Calculated properties

Ac1 Na1 O8 Te2 in I-4, No. 82 by r²SCAN -> cell volume V (24 atoms) 356.2 Å³, volume per atom 14.84 Å³